Calculated properties

Within r²SCAN, Ag4Mg2Sr (I4/mmm) is found to have a G of 22.1 GPa, a Young's modulus E of 58.6 GPa, a Poisson's ratio (μ) of 0.33, a ρ of 6.33 g/cc, an incompressibility K of 57.1 GPa and a Ranganathan–Ostoja-Starzewski anisotropy index of 0.43.
Hf2NbC3 (Immm) was studied in r²SCAN, where its G equals 208 GPa, its Young's modulus E equals 495 GPa, its Poisson's ratio (μ) equals 0.19, its ρ equals 11.2 g/cc, its incompressibility K equals 269 GPa and its Ranganathan–Ostoja-Starzewski anisotropy index equals 0.03.